Within r²SCAN+U, K2Ni(SO4)2·6H2O (space group P21/c) is found to have a volume per atom of 10.3 Å³/atom.
3R-CuInO2(01-12) surface was studied in r²SCAN, where its surface ionisation energy equals 4.91 eV.
Cs2KP (space group P63/mmc) was studied in r²SCAN+rVV10, where its electron effective mass m_n* (density of states) equals 0.23 m_e, its electron effective density of states (Nc) at 300 K equals 2.8e+18 cm⁻³, its E_CB2 − E_CB1 equals 1.38 eV, its hole effective mass m_h* equals 2.3 m_e, its valence band DOS mass equals 4.4 m_e and its 300 K effective density of valence-band states N_V equals 2.3e+20 cm⁻³.
Within r²SCAN+U, Tl2Mn(H2P2O7)2·2H2O (space group P-1) is found to have a square root of the per-axis mean-square displacement (MSD) of Tl at 0 K of 0.049 Å, a square root of the per-axis mean-square displacement (MSD) of Mn at 0 K of 0.049 Å, a square root of the per-axis mean-square displacement (MSD) of H at 0 K of 0.132 Å, a square root of the per-axis mean-square displacement (MSD) of P at 0 K of 0.048 Å and a square root of the per-axis mean-square displacement (MSD) of O at 0 K of 0.070 Å.
Cu2AsS4 (space group I-42m) was studied in r²SCAN, where its partial DOS of Cu 3d states at E_F per eV and Cu atom equals 1.02, its partial DOS of As 4s states at E_F per eV and As atom equals 0.010, its partial DOS of As 4p states at E_F per eV and As atom equals 0.046 and its partial DOS of S 3p states at E_F per eV and S atom equals 0.84.
a phosphorene/zirconium disulfide heterobilayer was studied in r²SCAN+rVV10 (remark: unreliable, as it has next to no gap), where its interlayer binding energy equals 16.4 meV/Å², its interlayer distance d equals 3.39 Å and its interfacial dipole step ΔV equals -0.122 eV.
Within r²SCAN+rVV10 shifted to the HSE06 gap, AgScI4 (space group P2/m) is found to have a principal refractive index at 589 nm (14° from a) of 2.40, a RI at 589 nm (along b) of 2.49 and a principal index of refraction at λ = 589 nm with vibration direction 13° from c of 2.61.
intermetallic La5In (space group P4/mmm) was studied in PBEsol, where its lowest optical-branch frequency at the BZ center (negative for an imaginary mode) equals 38.88 cm-1.
Within r²SCAN, Ni6ZnAl (space group P4/mmm) is found to have an occupation n_3d per Ni atom of 8.9, a Ni 3d-band center vs. E_F (occupied states) of -1.94 eV, an occupation n_3d per Zn atom of 10, a Zn 3d-band center vs. E_F (occupied states) of -7.22 eV, an occupation n_3p per Al atom of 2.5 and an Al 3p-band center vs. E_F (occupied states) of -4.30 eV.
glassy 80HfO2·20SiO2 was studied in r²SCAN with HSE06's shift (remark: a learned potential made the glass), where its calculated optical band gap (Tauc) equals 5.737 eV and its n at 633 nm equals 1.981.
Within HSE06+SOC, mobile electrons in H9InN2O8P2 (space group Fdd2) is found to have a (PF/τ)_max (300 K) of 2.8 ×10¹⁰ W/(m K² s), a (PF/τ)_max (600 K) of 7.8 ×10¹⁰ W/(m K² s) and a (PF/τ)_max (900 K) of 14 ×10¹⁰ W/(m K² s).
F2Ga2O5Ra3 (space group I4/mmm) was studied in r²SCAN, where its incompressibility equals 95 GPa.
Within r²SCAN, intermetallic IrZn3 (space group P6_3/mmc) is found to have a volume-normalised absorption cross-section of a small spherical particle in water over 400–700 nm of 22 μm²/μm³ and a volume-normalised absorption cross-section of a small spherical particle in water over 700–1350 nm of 4.5 μm²/μm³.
intermetallic Ba3Pt (space group Cmcm) was studied in r²SCAN+rVV10, where its free-carrier plasma frequency equals 1.75 eV, its Fermi velocity v_F (rms) equals 2.94 ×10⁵ m/s, its ρ_0λ product equals 51.0 ×10⁻¹⁶ Ω m², its lowest Drude plasma frequency equals 1.72 eV, its ħω_p (max) equals 1.78 eV and its ρλ product along the best axis equals 50.1 ×10⁻¹⁶ Ω m².
calcium cobalt aluminum oxide (Ca2CoAlO5) (space group P1) was studied in r²SCAN+U, where its 300 K effective density of valence-band states N_V equals 1.3e+20 cm⁻³, its valence-band separation E_v1 − E_v2 within the VBM spin channel equals 0.40 eV and its energy separation between the spin-up and spin-down valence-band maxima equals 0.20 eV.
Y at infinite dilution in L12 GeMn3 (space group Pm-3m) was studied in r²SCAN (remark: it replaces Mn), where its dissolution energy at saturation equals 2.81 eV, its volume change equals 23.8 Å³ per solute atom and its magnetic moment of the solute atom equals 0.1 μ_B.
Within r²SCAN, Sc3Mg3PdGe2 (space group P-62m) is found to have a partial DOS of Sc 3d states at E_F per eV and Sc atom of 0.44, a partial DOS of Pd 4d states at E_F per eV and Pd atom of 0.044, a partial DOS of Ge 4s states at E_F per eV and Ge atom of 0.003 and a partial DOS of Ge 4p states at E_F per eV and Ge atom of 0.12.
nickel titanium oxide (NiTi2O5) (space group Cmcm) was studied in r²SCAN+U, where its elastic compliance constant s11 at T = 0 K equals 4.18 1/TPa, its elastic compliance constant s22 at T = 0 K equals 5.01 1/TPa, its elastic compliance constant s33 at T = 0 K equals 4.44 1/TPa, its elastic compliance constant s12 at T = 0 K equals -1.91 1/TPa, its elastic compliance constant s13 at T = 0 K equals -1.01 1/TPa and its elastic compliance constant s23 at T = 0 K equals -1.10 1/TPa.
Na2O7Si2Sn (space group P-1) was studied in r²SCAN, where its convex hull distance ΔE_hull equals 0.0 meV atom⁻¹, its E_coh equals 5.41 eV atom⁻¹, its crystal density equals 3.87 g/cm3 and its formation energy with SOC equals -2.523 eV atom⁻¹.
Within r²SCAN+U, MgMn2O4 (space group Cm) is found to have an elastic stiffness C44 of 57.0 GPa, an elastic stiffness C55 of 57.3 GPa, an elastic stiffness C66 of 75.7 GPa, an elastic stiffness C15 of -17.0 GPa, an elastic stiffness C25 of 29.8 GPa and an elastic stiffness C35 of 4.9 GPa.
Within r²SCAN+rVV10, δ-Ni2Si(101) deposited on orthorhombic TaNi3(100) is found to have a work of separation (WoS) of 4.48 J m⁻², a shortest interatomic distance across the interface of 2.19 Å and a contact potential difference of 0.0685 eV.
barium gallium bromide (Ba5GaBr5) (space group C2/m) was studied in r²SCAN+rVV10, where its solar absorptance of an opaque sample equals 78 %, its fraction of daylight transmitted by a 10-nm-thick film equals 72 %, its width of the energy range where the principal components of Re ε differ in sign equals 0.00 eV and its ⟨ε_2^inter⟩ (800–2500 nm) equals 7.1.
magnesium titanium tin oxide (Mg4TiSnO8) (space group P-1) ((001) in-plane biaxial strain of -1%) was studied in PBEsol, where its calculated direct gap E_g,dir equals 2.617 eV.
P42/mnm RuO2(100) on P63/mmc MoTe2(0001) was studied in r²SCAN+rVV10, where its shortest interatomic distance across the interface equals 3.07 Å and its interface dipole barrier equals 0.891 eV.
barium vanadium phosphide (BaVP) (space group P4/nmm) was studied in r²SCAN+rVV10, where its resistivity × MFP, worst axis equals 254 ×10⁻¹⁶ Ω m².
Sr17Ta10S42 (space group P1) was studied in r²SCAN+rVV10, where its occupation n_5d per Ta atom equals 3.6, its occupation n_3p per S atom equals 4.9 and its centroid of the occupied S 3p PDOS (E_VBM = 0) equals -1.94 eV.
Li on Zn's site in ZnTe (space group F-43m) (in the growth that favours it most) was studied in r²SCAN+rVV10 with HSE06 band edges, where its E_form (E_F at midgap) equals -0.19 eV.
F6Hg3O2Sn (space group P-3m1) was studied in r²SCAN+rVV10, where its EFG tensor eigenvalue V_zz for Sn equals 0.66 ×10²¹ V/m², its η of the EFG at Sn equals 0.00, its EFG tensor eigenvalue V_zz for O equals -11.2 ×10²¹ V/m², its η of the EFG at O equals 0.00, its unsigned quadrupole coupling constant (QCC) of O equals 6.96 MHz and its frequency of the uppermost O NQR line equals 2.09 MHz.
Within r²SCAN+rVV10, P3SbSn2Zn2 (space group C2) is found to have an elastic stiffness C11 of 119 GPa, an elastic stiffness C12 of 50.8 GPa, an elastic stiffness C13 of 35.0 GPa, an elastic stiffness C22 of 102 GPa, an elastic stiffness C23 of 50.7 GPa and an elastic stiffness C33 of 116 GPa.
Mobile electrons in arsenopyrite-type RuSbTe was studied in HSE06+SOC, where its (PF/τ)_max (300 K) equals 19 ×10¹⁰ W/(m K² s), its (PF/τ)_max (600 K) equals 42 ×10¹⁰ W/(m K² s) and its (PF/τ)_max (900 K) equals 58 ×10¹⁰ W/(m K² s).
Within r²SCAN, RhCo3Al4 (space group P4/mmm) (+2.25% uniaxial strain along [001]) is found to have a ⟨ε_⊥⟩ of -0.630 %.
Within r²SCAN+rVV10, a stack of two V2AgS4 monolayers (remark: this method failed a lab check: work of separation) is found to have a reversible work of separation per unit interface area of 0.445 J m⁻².